DFT results

Crystal & Symmetry & Case & Theory & Remark & γ_surf [J/m²] \\
\hline
(0001)-oriented CrPt3 surface & P63/mmc & 4.5 Å thick film & HSE06 & doubtful: it includes the strain energy of another functional's geometry & 1.6 \\
(105)-oriented NaGd2Te3 surface & Immm & - & r2SCAN & - & 0.5 \\
(11-1)-oriented HfVF6 surface & C2/m & outermost layer half a layer of F, subsurface F, HfVF2, F, 2 F and F & r2SCAN+U & - & 0.5 \\
(110)-oriented MgY2Sc surface & P4/mmm & 5.0 Å thick film & r2SCAN & - & 1.0 \\
(310)-oriented AgWO3 surface & Pm-3m & - & r2SCAN & - & 0.8 \\
(101)-oriented Li2O surface & Pnma & outermost layer Li2O, subsurface Li & r2SCAN & The electron affinity lies outside the usual range, so it may be wrong & 1.0 \\
(010)-oriented SnPtO4 surface & Cmmm & 13.2 Å thick film & MS0 & doubtful: it includes the strain energy of another functional's geometry & 1.2 \\
(010)-oriented NbSi surface & Cmcm & outermost layer Nb, subsurface Si & r2SCAN & - & 1.8 \\
(100)-oriented Nb9MoO25 surface & C2 & outermost layer O, subsurface Nb, O (out of NbO), half a layer of O, Nb (out of NbO), O, O and O & r2SCAN+U & - & 0.9 \\
CuS2 & Pa-3 & (210) surface & r2SCAN & - & 0.5 \\
(11-2)-oriented MnPS3 surface & C2/m & outermost layer S (out of PS), subsurface S, Mn, P (out of PS) and S & r2SCAN+rVV10 & - & 0.4 \\
(311)-oriented BaSrMo2O6 surface & Fm-3m & - & r2SCAN & - & 1.5 \\
(112)-oriented Mo8ClF47 surface & I4mm & - & r2SCAN+rVV10 & - & 0.0 \\
(10-10)-oriented HfZr2Co3 surface & P-3m1 & 11.5 Å thick film & HSE06 & doubtful: it includes the strain energy of another functional's geometry & 2.5 \\
(010)-oriented CsDyCdTe3 surface & Cmcm & outermost layer half a layer of Cs, subsurface 2 Te & r2SCAN+rVV10 & - & 0.3 \\
(0001)-oriented Ba3ZnTa2O9 surface & P-3m1 & outermost layer half a layer of Zn, subsurface Ba & r2SCAN & - & 1.0 \\
Mg3ZnO4 & Imm2 & (100) surface, 7.0 Å film & r2SCAN & - & 1.3 \\
(11-20)-oriented KRhF6 surface & R-3m & 3.8 Å thick film & SevenNet-l3i5 (machine-learned potential) & - & 0.1 \\
Ti4FePd3 & P4/mmm & (110) surface, 6.0 Å film & r2SCAN & - & 1.9 \\
(211)-oriented Th3ScN surface & Pm-3m & - & r2SCAN & - & 1.3 \\
(100)-oriented Hg3Cd8FeTe12 surface & P1 & - & r2SCAN+rVV10 & may be polar & 0.5 \\
(11-20)-oriented VFe2Al3 surface & P-3m1 & - & r2SCAN & - & 1.8 \\
Ba3Si4P6 & P21/m & (010) surface & r2SCAN & - & 0.8 \\
(001)-oriented Ac3Cu surface & Cmcm & - & r2SCAN & - & 0.7 \\
MgBeSe2 & I-42d & (101) surface & r2SCAN+rVV10 & - & 0.8 \\
(01-18)-oriented PtSnS4 surface & R-3m & - & r2SCAN+rVV10 & - & 0.8 \\
(100)-oriented HfAu4Ga surface & Cmmm & 4.9 Å thick film & HSE12s & doubtful: it includes the strain energy of another functional's geometry & 1.0 \\
(112)-oriented Ta4FeGa surface & P4/mcc & - & r2SCAN & - & 2.7 \\
(10-2)-oriented GeSiB5 surface & C2/m & - & r2SCAN+rVV10 & - & 2.4 \\
(0001)-oriented Ba2BiI surface & R-3m & - & r2SCAN & - & 0.3 \\
La2C2Cl & C2/c & (100) surface, ending in half a plane of Cl over La & r2SCAN & - & 0.5 \\
(110)-oriented Nb3W2Mo surface & P4mm & 4.5 Å thick film & PBEsol & - & 2.9 \\